DFT results

potassium tetrachloropalladate(II) (space group P4/mmm, no. 123) by rev-vdW-DF2 => unit-cell volume (Z = 1) 200.8 Å³, volume per atom 28.68 Å³
TaVMoFe (space group F-43m) by r²SCAN => unit-cell volume 233.9 Å³, number of atoms in the cell 16, volume per atom 14.62 Å³
zirconium ditelluride (space group R-3m, no. 166) by HSE06+D3(BJ) => unit-cell volume (hexagonal axes, 9 atoms) 261.5 Å³
Mg2TiSnO6 (space group R3, no. 146) by rigid-ion Morse (force field) => unit-cell volume (hexagonal axes) 330.0 Å³, number of atoms in the cell 30
technetium ditelluride (space group C2/m, no. 12) by vdW-DF3-opt2 => unit-cell volume 295.3 Å³, number of atoms in the cell 12, volume per atom 24.61 Å³
MgPd2Zn (space group P4/mmm) by r²SCAN => unit-cell volume 59.12 Å³, number of formula units Z 1, volume per atom 14.78 Å³
InNb6Te8 (space group P-6, no. 174) by r²SCAN => unit-cell volume 371.6 Å³, number of formula units Z 1, volume per atom 24.77 Å³
zircon-type uranium(IV) silicate by r2SCAN+U => unit-cell volume (24 atoms) 307.0 Å³, volume per atom 12.79 Å³
InB3N4 (space group Imm2, no. 44) by r2SCAN+D3(BJ) => unit-cell volume 181.7 Å³, number of formula units Z 2, volume per atom 11.35 Å³
Rh4CoGa5 (space group P4/mmm, no. 123) by PBEsol => unit-cell volume (10 atoms) 130.4 Å³
La6PdI10 (space group I4/mmm, no. 139) by r2SCAN+rVV10 => unit-cell volume 1179 Å³, number of formula units Z 2
monoclinic LiYO2 (space group P21/c) by SevenNet-0 (machine-learned potential) => unit-cell volume (16 atoms) 213.9 Å³
CsNaPdH2 (space group I4mm) by LDA => unit-cell volume (10 atoms) 203.2 Å³, volume per atom 20.32 Å³
LuAgS2 (space group C2, no. 5) by r²SCAN => unit-cell volume 170.4 Å³, number of atoms in the cell 8, volume per atom 21.30 Å³
yttrium trialuminide (space group P63/mmc, no. 194) by r²SCAN => unit-cell volume (16 atoms) 308.0 Å³
FeSi (space group Pm-3m) by rev-vdW-DF2 => unit-cell volume (2 atoms) 20.85 Å³
Sr2NbPbO6 (space group P4/mmm, no. 123) by PBEsol => unit-cell volume (Z = 1) 145.8 Å³
Hf2CN (space group P4/mmm) by LDA => unit-cell volume (Z = 1) 46.23 Å³
HfNiSi (space group P4/nmm) by HISS => unit-cell volume 87.64 Å³, number of atoms in the cell 6
CaZrO3 (space group R3c) by r²SCAN => unit-cell volume (hexagonal axes) 397.5 Å³, number of atoms in the cell 30
ScMn2Al5 (space group I4/mmm, no. 139) by PBEsol => unit-cell volume (16 atoms) 237.9 Å³
In2Al2GaP3S3 (space group Pmm2, no. 25) by PET-MAD-S 1.6 (machine-learned potential) => unit-cell volume (11 atoms) 255.1 Å³
ScCo3C (space group Pm-3m, no. 221) by r2SCAN+rVV10 => unit-cell volume (5 atoms) 55.80 Å³
tungsten trioxide (space group P4/nmm, no. 129) by PBEsol => unit-cell volume 111.1 Å³, number of formula units Z 2
Mg2V4B9 (space group R-3m, no. 166) by r²SCAN => unit-cell volume (hexagonal axes) 829.8 Å³, number of formula units Z 6
MgZnS2 (space group I-42d, no. 122) by r2SCAN+D3(BJ) => unit-cell volume 332.4 Å³, number of formula units Z 4
GdNi3IrB (space group Cmmm, no. 65) by r²SCAN => unit-cell volume 314.6 Å³, number of formula units Z 4
Cr2CoGa (space group Fm-3m, no. 225) by SevenNet-l3i5 (machine-learned potential) => unit-cell volume 198.1 Å³, number of atoms in the cell 16
LiPrPtSn (space group F-43m, no. 216) by PBE => unit-cell volume 330.7 Å³, number of atoms in the cell 16
MgCoO2 (space group P21/m) by r2SCAN+U => unit-cell volume 151.8 Å³, number of atoms in the cell 16, volume per atom 9.490 Å³
Ti4CuAlN2 (space group P-6m2, no. 187) by r²SCAN => unit-cell volume (8 atoms) 101.7 Å³
LiScIrP (space group F-43m, no. 216) by MACE-MPA-0 (machine-learned potential) => unit-cell volume 229.3 Å³, number of atoms in the cell 16